{"formula": "copper iron selenide", "sg": "P-4m2, no. 115", "xc": "HSE06", "remark": "not the ground state", "magnetic moment [μB/formula unit]": 4.95}
{"formula": "TaPd2Se4", "sg": "Pnnm", "xc": "r2SCAN+rVV10", "magnetic moment [μB/formula unit]": 0.00}
{"formula": "BeSrNCl", "sg": "Cmce, no. 64", "xc": "r²SCAN", "magnetic moment [μB/formula unit]": 0.00}
{"formula": "scheelite-type barium tungstate", "xc": "r²SCAN", "magnetic moment [μB/formula unit]": 0.00}
{"formula": "Al2Be18SiC11", "sg": "P3m1, no. 156", "xc": "r²SCAN", "magnetic moment [μB/formula unit]": 0.00}
{"formula": "bismuth tin telluride (Bi2Sn3Te6)", "sg": "R-3m, no. 166", "xc": "r2SCAN+rVV10", "magnetic moment [μB/formula unit]": 0.00}
{"formula": "lithium uranium chloride (Li2UCl6)", "sg": "P-31c, no. 163", "xc": "r2SCAN+rVV10", "magnetic moment [μB/formula unit]": 2.00}
{"formula": "Ag2CdSiS4", "sg": "I-42m", "xc": "r²SCAN", "magnetic moment [μB/formula unit]": 0.00}
{"formula": "gallium molybdenum oxide (Ga2Mo4O9)", "sg": "P-3, no. 147", "xc": "r2SCAN+U", "magnetic moment [μB/formula unit]": 0.00}
{"formula": "lithium metatitanate", "sg": "C2/m, no. 12", "xc": "r²SCAN", "magnetic moment [μB/formula unit]": 0.00}
{"formula": "CuZn2GaTe4", "sg": "I-4", "xc": "r²SCAN", "magnetic moment [μB/formula unit]": 0.00}
{"formula": "CrSI", "sg": "P4_2/mmc, no. 131", "xc": "r²SCAN", "magnetic moment [μB/formula unit]": 3.0}